Computed values

ordered CdSnSb0.5P1.5 [C2], point defect Nb(Sn) / HSE / ε(+/0) − Ev 0.32 eV / Ec − ε(+/0) 0.48 eV
CuBi2KS4 [Cmc2_1], point defect Mg(Cu) / HSE / ε(+/0) − Ev 1.50 eV / Ec − ε(+/0) 0.00 eV